{"formula": "Sb", "sg": "Im-3m", "xc": "PBEsol", "volume of the conventional unit cell [Å³]": 51.49, "number of atoms in the cell": 2}
{"formula": "beta-CuGaO₂", "xc": "PBEsol", "unit-cell volume [Å³]": 186.6, "number of atoms in the cell": 16, "volume per atom [Å³]": 11.66}
{"formula": "Tl₂Sb", "sg": "I4/mmm", "xc": "r²SCAN", "unit cell volume (6 atoms) [Å³]": 185.8, "volume per atom [Å³]": 30.96}
{"formula": "CaNi7Al16O32", "sg": "Cm", "xc": "r2SCAN+U", "volume of the unit cell (Z = 2) [Å³]": 1076, "volume per atom [Å³]": 9.610}
{"formula": "Ni₂Te", "sg": "Cmcm", "xc": "LDA", "unit cell volume [Å³]": 197.0, "number of atoms in the cell": 12, "volume per atom [Å³]": 16.41}
{"formula": "Ti₂IrCu₅", "sg": "C222", "xc": "PET-OMat-S (machine-learned potential)", "cell volume V (Z = 2) [Å³]": 212.4}
{"formula": "In₅N₄P", "sg": "R3m", "xc": "r2SCAN+SOC", "conventional cell volume (hexagonal axes, Z = 3) [Å³]": 519.9}
{"formula": "Ta5MoSi4", "sg": "P4/m", "xc": "optPBE-vdW", "unit cell volume [Å³]": 158.0, "number of formula units Z": 1}
{"formula": "KLaYPt₆", "sg": "P-3m1", "xc": "r²SCAN", "cell volume [Å³]": 351.4, "number of formula units Z": 2}
{"formula": "CaVSe₃", "sg": "Pnma", "xc": "HSE06", "cell volume [Å³]": 440.6, "number of formula units Z": 4}
{"formula": "Fe₂Pt₃Ni₃", "sg": "Cmmm", "xc": "PBE", "cell volume (Z = 2) [Å³]": 210.3, "volume per atom [Å³]": 13.15}
{"formula": "Sn₄PtS₅Se₅", "sg": "Cm", "xc": "rev-vdW-DF2", "cell volume [Å³]": 717.0, "number of atoms in the cell": 30}
{"formula": "SrAg5In", "sg": "I-4m2", "xc": "SevenNet-0 (machine-learned potential)", "unit cell volume [Å³]": 307.3, "number of formula units Z": 2}
{"formula": "Li₂CrGeO₅", "sg": "Pmn2₁", "xc": "PBE+U", "cell volume V (Z = 2) [Å³]": 196.6}
{"formula": "C₈H₈I₄", "sg": "P2₁/c", "xc": "HSE06+D3", "unit cell volume (40 atoms) [Å³]": 640.3}
{"formula": "antifluorite Na2Se", "sg": "Fm-3m", "xc": "rev-vdW-DF2", "conventional cell volume (Z = 4) [Å³]": 314.9}
{"formula": "NbPd₄", "sg": "I4/m", "xc": "MS1", "unit cell volume (10 atoms) [Å³]": 150.2}
{"formula": "HfTe₅", "sg": "Cmcm", "xc": "PBE+D3(BJ)", "volume of the conventional unit cell [Å³]": 761.0, "number of formula units Z": 4, "volume per atom [Å³]": 31.71}
{"formula": "NF₃", "sg": "Fd-3", "xc": "r2SCAN+rVV10", "cell volume V [Å³]": 2063, "number of formula units Z": 32}
{"formula": "Tl4Pr3DyS8", "sg": "R-3m", "xc": "r2SCAN+rVV10", "unit cell volume (hexagonal axes) [Å³]": 1320, "number of formula units Z": 3}
{"formula": "Ta₂BeB₆", "sg": "P6mm", "xc": "r²SCAN", "unit-cell volume (Z = 1) [Å³]": 79.38, "volume per atom [Å³]": 8.820}
{"formula": "shandite-type Ni3Sn2S2", "sg": "R-3m", "xc": "MACE-MPA-0 (machine-learned potential)", "cell volume (hexagonal axes) [Å³]": 345.1, "number of atoms in the cell": 21}
{"formula": "C15 LaPt2", "sg": "Fd-3m", "xc": "vdW-DF-cx", "cell volume [Å³]": 467.5, "number of atoms in the cell": 24}
{"formula": "Au₂P₃", "sg": "C2/m", "xc": "r²SCAN", "volume of the conventional unit cell (20 atoms) [Å³]": 384.2}